DFT results

Calculations on Y2ScC [C2/c] with r²SCAN yield a volume of the conventional unit cell of 378.5 Å³ and a number of formula units Z of 4. Calculations on Ca3Ag2Ge3 [Cmcm] with r²SCAN yield a unit cell volume of 718.4 Å³ and a number of atoms in the cell of 32.